DFT results

| compound | space group | functional | result |
|---|---|---|---|
| SrCuPu2N4 | Cmcm | r²SCAN | magnitude of C$_{Q}$(Cu) 2.73 MHz; frequency of the uppermost Cu NQR line 1.40 MHz |
| tetragonal RbKCdF$_{4}$ | I4mm | r²SCAN | magnitude of C$_{Q}$(K) 1.90 MHz; frequency of the uppermost K NQR line 0.951 MHz; EFG V$_{zz}$ (Cd) -2.79 ×10²¹ V/m²; (V$_{xx}$ − V$_{yy}$)/V$_{zz}$ at the Cd site 0.00 |
| BaSrHfZrO6 | F-43m | r²SCAN | magnitude of C$_{Q}$(O) 0.804 MHz; frequency of the uppermost O NQR line 0.215 MHz |
| CePdSb | P63/mmc | r²SCAN | magnitude of C$_{Q}$(Sb) 128 MHz; frequency of the uppermost Sb NQR line 38.4 MHz |
| monoclinic K$_{2}$SrSn$_{4}$ | C2/c | r²SCAN | magnitude of C$_{Q}$(Sr) 7.41 MHz; frequency of the uppermost Sr NQR line 1.20 MHz |
| NiPd2AuAl4 | R-3m | r²SCAN | magnitude of C$_{Q}$(Pd) 11.9 MHz; frequency of the uppermost Pd NQR line 3.57 MHz |
| orthorhombic Ba$_{2}$BiAs$_{2}$ | Immm | r2SCAN+rVV10 | magnitude of C$_{Q}$(Bi) 1300 MHz; frequency of the uppermost Bi NQR line 217 MHz; EFG V$_{zz}$ (As) 23.8 ×10²¹ V/m²; (V$_{xx}$ − V$_{yy}$)/V$_{zz}$ at the As site 0.93; magnitude of C$_{Q}$(As) 179 MHz; frequency of the uppermost As NQR line 102 MHz |
| monoclinic CaMnP4O12 | C2/c, #15 | r2SCAN+U | magnitude of C$_{Q}$(Mn) 17.6 MHz; frequency of the uppermost Mn NQR line 5.11 MHz |